First-principles data

| formula | space group | theory | result |
|---|---|---|---|
| ZnBeSi2N4 | I-4 | optB86b-vdW | cell volume V (16 atoms) 150.1 Å³; volume per atom 9.380 Å³ |
| IrO2 | R-3m | r2SCAN+D3(BJ) | cell volume V (hexagonal axes, Z = 3) 106.3 Å³ |
| Pb2TaMoO6 | C2/m | r2SCAN+U | cell volume V 267.8 Å³; number of atoms in the cell 20 |
| GdCdGa | P63/mmc | DFT (PBEsol) | cell volume V 131.7 Å³; number of formula units Z 2; volume per atom 21.95 Å³ |
| In3AlN4 | Pm | PET-MAD-S 1.6 (machine-learned potential) | cell volume V 225.9 Å³; number of formula units Z 2; volume per atom 14.12 Å³ |
| Pd2ClF3 | Pmn21 | r2SCANh | cell volume V 185.4 Å³; number of atoms in the cell 12; volume per atom 15.45 Å³ |
| La3Hf2ScGa6 | Cmmm | HISS | cell volume V (24 atoms) 534.2 Å³; volume per atom 22.26 Å³ |
| ZnY2GeO6 | R-3 | r2SCAN+rVV10 | cell volume V (hexagonal axes, 30 atoms) 330.5 Å³ |
| Ba2BiInS5 | Cmc21 | optB88-vdW | cell volume V (36 atoms) 991.4 Å³ |
| Ta3W2Mo | P4/mmm | DFT (PBEsol) | cell volume V (6 atoms) 98.64 Å³ |
| W5RuIr4 | P4/mmm | DFT (PBEsol) | cell volume V (Z = 1) 146.9 Å³ |
| half-Heusler TiPdSn | F-43m | DFT (PBEsol) | cell volume V (12 atoms) 230.4 Å³ |
| ordered Cd0.5Hg0.5S | Cmmm | PET-OMAD-S (machine-learned potential) | cell volume V 420.9 Å³; number of atoms in the cell 16 |
| Pt2CuSi4 | R-3m | r2SCAN meta-GGA | cell volume V (hexagonal axes, Z = 3) 325.5 Å³ |
| Cu2TiGa | Fm-3m | r2SCAN+rVV10 | cell volume V 209.8 Å³; number of atoms in the cell 16 |
| ScPd5P | P4/mmm | r2SCAN meta-GGA | cell volume V 107.5 Å³; number of formula units Z 1 |
| ordered Ge0.5Si0.5O2 | I41md | rigid-ion Morse (force field) | cell volume V (24 atoms) 213.5 Å³ |
| Ag3Bi | Pmmn | HSE06 hybrid DFT | cell volume V 166.0 Å³; number of atoms in the cell 8; volume per atom 20.75 Å³ |
| Cs3NaOs2O9 | P63/mmc | r2SCAN meta-GGA | cell volume V 511.8 Å³; number of formula units Z 2; volume per atom 17.06 Å³ |
| KLa2CuTeS3 | Cmcm | r2SCAN meta-GGA | cell volume V 923.5 Å³; number of atoms in the cell 32 |
| Al2AsP | C222 | r2SCAN meta-GGA | cell volume V 520.2 Å³; number of formula units Z 6 |
| ordered Mg0.2Hg0.4Zn0.4Se | I-4m2 | DFT (PBEsol) | cell volume V 511.8 Å³; number of atoms in the cell 20 |
| Ni | Im-3m | DFT-LDA | cell volume V (2 atoms) 20.19 Å³ |
| cubic BaZrO3 | Pm-3m | PW91 | cell volume V 75.56 Å³; number of formula units Z 1; volume per atom 15.11 Å³ |
| Ni2Pd3 | I4/mmm | r2SCAN meta-GGA | cell volume V (Z = 2) 132.7 Å³ |
| Sn3ZnSe4 | Amm2 | PET-OMat-S (machine-learned potential) | cell volume V 440.6 Å³; number of formula units Z 2; volume per atom 27.54 Å³ |
| HfNbC2 | P4/mmm | MACE-MPA-0 (machine-learned potential) | cell volume V 47.91 Å³; number of atoms in the cell 4; volume per atom 11.98 Å³ |
| ScVSi | P4/nmm | r2SCAN meta-GGA | cell volume V (Z = 2) 99.42 Å³ |
| Pt2AuCu5 | I4/mmm | DFT (PBEsol) | cell volume V 209.6 Å³; number of atoms in the cell 16; volume per atom 13.10 Å³ |
| pyrite-type silicon diarsenide | Pa-3 | r2SCAN-L | cell volume V 225.1 Å³; number of formula units Z 4; volume per atom 18.76 Å³ |
| PoSe3 | P-3m1 | optB86b-vdW | cell volume V (Z = 3) 328.9 Å³ |
| La2CrN3 | Immm | r2SCAN meta-GGA | cell volume V (Z = 2) 183.6 Å³ |